DFT results

compound, space group, functional, result
cubic platinum zinc arsenide (PtZnAs), "F-43m, #216", r²SCAN, unit cell volume 211.6 Å³; number of atoms in the cell 12; volume per atom 17.63 Å³
tetragonal tin oxide (SnO₂), "P4₂/nmc, #137", SevenNet-0 (machine-learned potential), unit cell volume (Z = 2) 72.02 Å³; volume per atom 12.00 Å³
orthorhombic intermetallic Ca₂Rh₃, "Immm, #71", GGA-PBEsol, unit cell volume 198.1 Å³; number of formula units Z 2
wurtzite AlSb, -, r2SCAN+D3(BJ), unit cell volume (4 atoms) 116.5 Å³